Simulation summary

compound & space group & functional & work of adhesion Wad on Ru(0001) (r2SCAN) [J/m2] & γ_int with Ru(0001) (r2SCAN) [J/m2] & adhesion-to-cohesion ratio for contact with ruthenium (0001) at the r²SCAN level \\
\hline
rhombohedral Nb7Zr & R-3m, #166 & DFT (r2SCAN) & 4.74 & 0.13 & 0.843 \\